Cu2CdSiTe4(001)/AgLaOS(001) junction; r2SCAN+rVV10 with HSE06 band edges; VBM of Cu2CdSiTe4 relative to AgLaOS 0.24 eV; CBM of Cu2CdSiTe4 relative to AgLaOS -1.01 eV